Calculated properties

According to r²SCAN, Pd5Cu2Zn2 (space group Cm) has an absorption cross section per unit volume of a small sphere in water from 400 to 700 nm of 20 μm²/μm³ and an absorption cross section per unit volume of a small sphere in water from 700 to 1350 nm of 4.3 μm²/μm³.